Compound  Symmetry  Case  Method  Remark  Result  expt.
protactinium(V) chloride  C2/c  -  optB86b-vdW  -  mass per unit volume 3.79 g/cm³; formation energy ΔE_cp relative to the most competing phases -193 meV per atom  density = 3.74 g/cm³ (monoclinic)
SrTe2  Pa-3  -  r2SCAN+U+rVV10  -  mass per unit volume 4.70 g/cm³; formation energy ΔE_cp relative to the most competing phases 121 meV per atom  -
Y2Ti2Ge2N  I4/mmm  -  r2SCAN  -  mass per unit volume 5.64 g/cm³; cohesion energy 5.54 eV per atom; DOS at E_F 0.495 per eV per atom  -
tondiite Cu3Mg(OH)6Cl2  -  -  r2SCAN+U  -  mass per unit volume 3.42 g/cm³; formation energy ΔE_cp relative to the most competing phases -18 meV per atom  -
MoSi31  Cm  -  r2SCAN  -  mass per unit volume 2.47 g/cm³; formation energy ΔE_cp relative to the most competing phases 146 meV per atom; cohesion energy 4.60 eV per atom  -
Nb8V10Sn5SbH2  Pmmm  -  PBEsol  -  mass per unit volume 8.19 g/cm³; formation energy ΔE_cp relative to the most competing phases 89 meV per atom; DOS at E_F 0.89 per eV per atom  -
non-crystalline Se0.69Te0.24In0.07  -  -  r2SCAN+rVV10  a learned potential made the glass  mass density ρ_m 4.886 g/cm³; E 16.736 GPa; mean coordination number (MCN) 2.386; mean bond length 2.566 Å; formation energy -0.011 eV per atom  -
non-crystalline Se0.82Sb0.12Sn0.06  -  -  r2SCAN+rVV10  a learned potential made the glass  mass density ρ_m 4.691 g/cm³; E 15.317 GPa; mean bond length 2.507 Å; formation energy -0.047 eV per atom  -
ZnGa2GeN4  Pc  -  r2SCAN  -  mass per unit volume 6.07 g/cm³; formation energy ΔE_cp relative to the most competing phases 7 meV per atom; cohesion energy 4.23 eV per atom  -
Au2NiGa  I4/mmm  -  PBEsol  -  mass per unit volume 14.78 g/cm³; average nearest-neighbor distance 2.687 Å; unit cell dimension a 4.135 Å; unit-cell parameter c 6.865 Å; avg. distance from Au to its 12 NNs 2.766 Å  -
SrFe2IrO6(O2)  P-1  -  r2SCAN+U  -  mass per unit volume 5.84 g/cm³  -
non-crystalline Te0.63Sb0.19Ge0.18  -  -  r2SCAN+rVV10  a learned potential made the glass  dens. 5.70 g/cm³  -
Nb54O  P4/mmm  non-spin-polarized  r2SCAN  -  mass per unit volume 8.52 g/cm³; cohesion energy 6.42 eV per atom; DOS at E_F 1.317 per eV per atom  -
KNa2YBrCl5  P1  -  HSE06  -  mass per unit volume 2.414 g/cm³; average nearest-neighbor distance 2.729 Å; unit cell dimension a 7.179 Å; lattice constant b 7.223 Å; unit-cell parameter c 7.727 Å; avg. distance from Cl to its 4 NNs 2.885 Å  -
non-crystalline zirconium hafnium oxide (Hf/(Zr+Hf) = 0.1)  -  -  r2SCAN+rVV10  a learned potential made the glass  mass density ρ_m 5.982 g/cm³; E 147.738 GPa; mean cationic coordination number ⟨CN⟩ 6.625; mean bond length 2.134 Å; formation energy -3.675 eV per atom  -
TaVAl2B8  Pmma  -  r2SCAN  -  mass per unit volume 6.06 g/cm³; formation energy ΔE_cp relative to the most competing phases 28 meV per atom; DOS at E_F 0.08 per eV per atom  -
SrZn3O4  P21  -  r2SCAN  -  mass per unit volume 5.34 g/cm³; cohesion energy 4.15 eV per atom  -
CuAgAu2In2Al2Te8  C2  -  HSE06  -  mass per unit volume 6.237 g/cm³; average nearest-neighbor distance 2.669 Å; unit cell dimension a 8.841 Å; lattice constant b 12.73 Å; unit-cell parameter c 8.846 Å; angle β between the conventional lattice vectors a and c 90.01 deg  -
Y6O6Te2ClF  R3m  -  r2SCAN+rVV10  -  mass per unit volume 5.46 g/cm³; formation energy ΔE_cp relative to the most competing phases 82 meV per atom; cohesion energy 6.59 eV per atom  -
Ba2CoGe2O7  C2/c  -  r2SCAN+U  -  mass per unit volume 5.12 g/cm³; formation energy ΔE_cp relative to the most competing phases 6 meV per atom  -
LaBi3Ni4O12  P1  -  r2SCAN+U  -  mass per unit volume 8.38 g/cm³; formation energy ΔE_cp relative to the most competing phases 36 meV per atom  -
MgFe2Ir4Al  I41/amd  -  r2SCAN  -  mass per unit volume 14.07 g/cm³; formation energy ΔE_cp relative to the most competing phases -4 meV per atom; cohesion energy 5.88 eV per atom; DOS at E_F 0.16 per eV per atom  -
LiIrSn4  I4/mcm  -  r2SCAN  -  mass per unit volume 8.96 g/cm³; formation energy ΔE_cp relative to the most competing phases -23 meV per atom; cohesion energy 3.91 eV per atom; DOS at E_F 0.20 per eV per atom  -
YPtCrO6  P-31c  -  r2SCAN  -  mass per unit volume 6.69 g/cm³  -
Cu2Mn3S4  Cc  -  r2SCAN  -  mass per unit volume 4.09 g/cm³; formation energy ΔE_cp relative to the most competing phases 19 meV per atom; cohesion energy 4.05 eV per atom  -
Cu2CdSiTeS3  Pmn21  -  r2SCAN  -  mass per unit volume 4.82 g/cm³; formation energy ΔE_cp relative to the most competing phases 47 meV per atom; cohesion energy 3.59 eV per atom  -
SrCe2Cu4Ge4  Immm  -  r2SCAN+rVV10  -  mass per unit volume 7.29 g/cm³; formation energy ΔE_cp relative to the most competing phases 47 meV per atom; cohesion energy 4.49 eV per atom; DOS at E_F 0.74 per eV per atom  -
CaPd2P2  I4/mmm  -  r2SCAN  -  mass per unit volume 6.28 g/cm³; formation energy ΔE_cp relative to the most competing phases -3 meV per atom; cohesion energy 4.34 eV per atom; DOS at E_F 0.35 per eV per atom  -
Ag2HgGeSe2S2  C2  -  r2SCAN+rVV10  -  mass per unit volume 6.15 g/cm³; formation energy ΔE_cp relative to the most competing phases 21 meV per atom; cohesion energy 3.09 eV per atom  -
SrCu4P3  P4/mmm  -  r2SCAN+rVV10  -  mass per unit volume 5.96 g/cm³; formation energy ΔE_cp relative to the most competing phases 5 meV per atom; cohesion energy 4.11 eV per atom; DOS at E_F 0.27 per eV per atom  -
ScZn2Ga  Cm  -  r2SCAN  -  mass per unit volume 6.12 g/cm³; formation energy ΔE_cp relative to the most competing phases 48 meV per atom; cohesion energy 2.88 eV per atom; DOS at E_F 0.39 per eV per atom  -
Sc2GeSe5  P-1  -  r2SCAN+rVV10  -  mass per unit volume 4.72 g/cm³; formation energy ΔE_cp relative to the most competing phases 80 meV per atom; cohesion energy 4.52 eV per atom  -